Computed values

Al2SrZn3 [P6/mmm, #191] | r2SCAN meta-GGA | L*: 85 | CIELAB a*: 1 | CIE b*: -3 | C* value in CIELAB color space: 3
Ca2PdPt2 [C2/c] | r2SCAN meta-GGA | L*: 76 | CIELAB a*: 1 | CIE b*: 5 | C* value in CIELAB color space: 6
InZn3 [Cmcm, #63] | r2SCAN meta-GGA | L*: 94 | CIELAB a*: -1 | CIE b*: -1 | C* value in CIELAB color space: 2
VPd5Pt6 [Cmmm] | r2SCAN meta-GGA | L*: 90 | CIELAB a*: 0.00 | CIE b*: 2 | C* value in CIELAB color space: 2
Ag3CaY [Cmcm, #63] | r2SCAN meta-GGA | L*: 86 | CIELAB a*: -1 | CIE b*: 10 | C* value in CIELAB color space: 10
Mg4Pd15Sn [P4/mmm, #123] | r2SCAN meta-GGA | L*: 82 | CIELAB a*: 0.00 | CIE b*: -2 | C* value in CIELAB color space: 2
Ti2Ru5GaB2 [P4/mbm] | r2SCAN meta-GGA | L*: 78 | CIELAB a*: 2 | CIE b*: 0.00 | C* value in CIELAB color space: 2
AuNbPdRh [I-4m2, #119] | r2SCAN meta-GGA | L*: 79 | CIELAB a*: 4 | CIE b*: -2 | C* value in CIELAB color space: 4
AgAu2CaZn2 [P-3m1, #164] | r2SCAN meta-GGA | L*: 88 | CIELAB a*: -2 | CIE b*: 0.00 | C* value in CIELAB color space: 2
Au6MgSb [P4/mmm, #123] | r2SCAN meta-GGA | L*: 86 | CIELAB a*: 3 | CIE b*: 7 | C* value in CIELAB color space: 7
Zr3PdS [Cmcm] | r2SCAN meta-GGA | L*: 79 | CIELAB a*: 0.00 | CIE b*: 9 | C* value in CIELAB color space: 9
V2Mo [Fmmm] | r2SCAN meta-GGA | L*: 81 | CIELAB a*: 0.00 | CIE b*: 3 | C* value in CIELAB color space: 3
Fe2O9PdSr3 [P-3m1, #164] | r2SCAN+U | L*: 64 | CIELAB a*: -7 | CIE b*: 3 | C* value in CIELAB color space: 8
PtY [Cmcm, #63] | r2SCAN meta-GGA | L*: 73 | CIELAB a*: -5 | CIE b*: -4 | C* value in CIELAB color space: 7
Ag4GaSn3Sr2 [P-4m2, #115] | r2SCAN meta-GGA | L*: 78 | CIELAB a*: 6 | CIE b*: 20 | C* value in CIELAB color space: 21
BaNiSn [P21/c] | r2SCAN meta-GGA | L*: 73 | CIELAB a*: -1 | CIE b*: 5 | C* value in CIELAB color space: 5
GaMgZr2 [P4/mmm, #123] | r2SCAN meta-GGA | L*: 76 | CIELAB a*: 1 | CIE b*: 0.00 | C* value in CIELAB color space: 1
Eu2O2Te [I4/mmm, #139] | r2SCAN meta-GGA | L*: 35 | CIELAB a*: -1 | CIE b*: -13 | C* value in CIELAB color space: 13
RhZnAl2 [I-4m2] | r2SCAN meta-GGA | L*: 73 | CIELAB a*: 2 | CIE b*: 2 | C* value in CIELAB color space: 3
Mg14ZnSb [P-6m2] | r2SCAN meta-GGA | L*: 94 | CIELAB a*: 0.00 | CIE b*: 0.00 | C* value in CIELAB color space: 0.00
CSnTiV [P-3m1, #164] | r2SCAN meta-GGA | L*: 73 | CIELAB a*: 1 | CIE b*: -1 | C* value in CIELAB color space: 2
GaLa2Ni [P21/m, #11] | r2SCAN meta-GGA | L*: 79 | CIELAB a*: -2 | CIE b*: 1 | C* value in CIELAB color space: 2
RhZn7 [Fm-3m, #225] | r2SCAN meta-GGA | L*: 82 | CIELAB a*: -1 | CIE b*: 3 | C* value in CIELAB color space: 3
MoWZr [Imma, #74] | r2SCAN meta-GGA | L*: 83 | CIELAB a*: -2 | CIE b*: 2 | C* value in CIELAB color space: 3
InY3 [P63/mmc, #194] | r2SCAN meta-GGA | L*: 75 | CIELAB a*: 1 | CIE b*: 6 | C* value in CIELAB color space: 6
ordered HfNiPdIn0.5Al0.5 [P-4m2, #115] | r2SCAN meta-GGA | L*: 70 | CIELAB a*: 2 | CIE b*: 1 | C* value in CIELAB color space: 2
Cu3Si2Zr [C2/m, #12] | r2SCAN meta-GGA | L*: 76 | CIELAB a*: -2 | CIE b*: 1 | C* value in CIELAB color space: 2
Br6LiSn2 [Pnnm, #58] | r2SCAN+rVV10 | L*: 48 | CIELAB a*: 0.00 | CIE b*: -5 | C* value in CIELAB color space: 5
Al6La5Y [Immm, #71] | r2SCAN meta-GGA | L*: 81 | CIELAB a*: 2 | CIE b*: -5 | C* value in CIELAB color space: 5
Pd5SiSn [P4/mmm, #123] | r2SCAN meta-GGA | L*: 82 | CIELAB a*: -1 | CIE b*: 3 | C* value in CIELAB color space: 4
CaPtAl4 [Pmma] | r2SCAN meta-GGA | L*: 83 | CIELAB a*: 1 | CIE b*: -1 | C* value in CIELAB color space: 2
PdRhSbSc [F-43m, #216] | r2SCAN meta-GGA | L*: 69 | CIELAB a*: 1 | CIE b*: -4 | C* value in CIELAB color space: 4